Simulation summary

According to PBEsol, WC-type molybdenum mononitride has a unit-cell volume (Z = 1) of 19.83 Å³.